First-principles data

With PBEsol with spin–orbit coupling, we obtain for hexagonal WRu₃ (P-6m2) a ħω_p,a of 7.0 eV and a c-axis plasma frequency of 6.3 eV.